Calculated properties

formula & symmetry & theory & remark & result \\
\hline
LiInSiTe4 & I-4 & r2SCAN+rVV10 & - & unit-cell volume 464.7 Å³; number of formula units Z 2; volume per atom 33.19 Å³ \\
KBaNb₂Se₆ & #187 & r2SCAN+rVV10 & - & unit-cell volume (Z = 1) 265.6 Å³; volume per atom 26.56 Å³ \\
germanium dioxide & #194 & DFT-LDA & - & unit-cell volume (12 atoms) 238.8 Å³ \\
TlGdTe₂ & #166 & r2SCAN+rVV10 & - & unit-cell volume (hexagonal axes, Z = 3) 415.2 Å³; volume per atom 34.60 Å³ \\
MoWB8 & P-1 & MACE-MPA-0 (machine-learned potential) & - & unit-cell volume 86.47 Å³; number of formula units Z 1; volume per atom 8.647 Å³ \\
Zn₇Se₂Te₅ & #12 & MACE-MPA-0 (machine-learned potential) & - & unit-cell volume 741.7 Å³; number of atoms in the cell 28 \\
yttrium borate & #167 & r2SCAN meta-GGA & - & unit-cell volume (hexagonal axes, Z = 6) 356.4 Å³ \\
alpha-gallium & - & DFT (PBE) & - & unit-cell volume (8 atoms) 164.5 Å³ \\
CdPbSi & #194 & r2SCAN meta-GGA & - & unit-cell volume 141.9 Å³; number of formula units Z 2; volume per atom 23.65 Å³ \\
Hf₅Ti₂N₈ & #71 & r2SCAN meta-GGA & - & unit-cell volume (30 atoms) 347.4 Å³ \\
Hg3CdSe4 & Pmn21 & r2SCAN+rVV10 & - & unit-cell volume 461.9 Å³; number of formula units Z 2 \\
CoCuGeSi & Pmc21 & PET-OMat-S (machine-learned potential) & - & unit-cell volume 107.1 Å³; number of atoms in the cell 8 \\
ZrTi₂O & #74 & MS0 & doubtful: the cells may differ in a second way, such as a distortion that only some of them made, so their differences needn't come from the stated change & unit-cell volume (16 atoms) 239.6 Å³; volume per atom 14.98 Å³ \\
Co₂BO₃F & #62 & PBE+U & - & unit-cell volume 288.1 Å³; number of atoms in the cell 28; volume per atom 10.29 Å³ \\
Pb₂SnMgTe₄ & #166 & SevenNet-0 (machine-learned potential) & - & unit-cell volume (hexagonal axes, 24 atoms) 777.9 Å³ \\
Ba2Zn2PSbF2 & P4mm & TM & - & unit-cell volume 172.1 Å³; number of formula units Z 1 \\
PbSnSSe & #123 & PET-OMat-S (machine-learned potential) & - & unit-cell volume 110.6 Å³; number of atoms in the cell 4 \\
AlGa₃N₄ & #156 & AM05 & - & unit-cell volume 90.02 Å³; number of formula units Z 1 \\
SrCa2In2As4 & C2/m & PET-OMat-S (machine-learned potential) & - & unit-cell volume 537.2 Å³; number of atoms in the cell 18 \\
Fr₂Na₃I₂Br₃ & #12 & HSE06 hybrid DFT & - & unit-cell volume (Z = 2) 806.4 Å³; volume per atom 40.32 Å³ \\
Sc₁₀BC & #12 & PET-MAD-S 1.6 (machine-learned potential) & - & unit-cell volume (24 atoms) 529.3 Å³; volume per atom 22.05 Å³ \\
gamma-nickel & - & DFT (PBEsol) & - & unit-cell volume 41.52 Å³; number of atoms in the cell 4 \\
WTa6 & Fmmm & PET-OMat-S (machine-learned potential) & - & unit-cell volume (28 atoms) 501.6 Å³ \\
CaMgSeS & Amm2 & SevenNet-0+D3(BJ) (machine-learned potential) & - & unit-cell volume (16 atoms) 371.1 Å³; volume per atom 23.19 Å³ \\
YCuGa & #12 & HSE06 hybrid DFT & - & unit-cell volume (Z = 4) 230.5 Å³ \\
Sn₅GeSi₆N₁₆ & #1 & r2SCAN meta-GGA & - & unit-cell volume 363.8 Å³; number of atoms in the cell 28 \\
CdGeBr₄ & #12 & r2SCAN+rVV10 & - & unit-cell volume (12 atoms) 348.8 Å³; volume per atom 29.07 Å³ \\
NiClI & R3m & DFT-LDA & - & unit-cell volume (hexagonal axes, Z = 3) 197.3 Å³ \\
Al₃NP₂ & #156 & PET-OMat-S (machine-learned potential) & - & unit-cell volume (6 atoms) 103.1 Å³ \\
MoAg & #65 & DFT (PBE) & - & unit-cell volume (4 atoms) 65.68 Å³ \\
Mn₂RhTe₆ & #14 & r2SCAN meta-GGA & - & unit-cell volume (36 atoms) 929.2 Å³ \\
hcp silver & - & HSE03 & - & unit-cell volume (2 atoms) 35.66 Å³ \\